According to r²SCAN, Ni2 Pd6 Pt1 (C2/m, monoclinic) has a saturation magnetisation μ_0M_s of 0.37 T and a spin polarization ratio at the Fermi level of -44 %.
According to r²SCAN, Co1 Ga2 Sr1 Zn1 (P4/mmm, tetragonal) has a saturation magnetisation μ_0M_s of 0.12 T and a spin polarization ratio at the Fermi level of 79 %.
According to r2SCAN+rVV10, K2LiPuCl6 (P21/c) has a saturation magnetisation μ_0M_s of 0.22 T.
At the r²SCAN level, hcp scandium (P6_3/mmc, hexagonal) shows a saturation magnetisation μ_0M_s of 0.32 T and a spin polarization ratio at the Fermi level of -16 %.